Simulation summary

compound & symmetry & case & functional & lowest q = 0 optical phonon frequency ν_opt (minus sign if imaginary) [cm⁻¹] \\
\hline
PdGaSn & F-43m & - & HSE03 & 127.9 \\
dehydroxylated pyrophyllite (Al2Si4O11) & #2 & - & MACE-MPA-0+D3(BJ) (machine-learned potential) & 81.24 \\
Zr2AgCu & #123 & - & HSE06 & 97.48 \\
CaHOBr & #186 & - & SevenNet-l3i5 (machine-learned potential) & 46.16 \\
Hf2PtNi & #11 & - & PET-OMat-S (machine-learned potential) & 68.22 \\
orthorhombic tridymite (silicon dioxide) & #20 & - & r2SCAN & 51.81 \\
Ca2CoZnO6 & #12 & - & PET-OMat-S (machine-learned potential) & 65.21 \\
Ga3Al3P2Sb4 & P3m1 & +0.75% uniaxial strain along [11-20] & PBEsol & 30.03 \\